Calculated properties

* calcium tin oxide (CaSn2O3) (#62): HSE06, on the structure from r2SCAN+rVV10 electronic permittivity in HSE06 5.31
* RhPS (#61): HSE06, on the structure from r2SCAN+rVV10 electronic permittivity in HSE06 13.72
* chromium oxide (Cr9O14) (#155): HSE06, on the structure from r2SCAN+U electronic permittivity in HSE06 5.11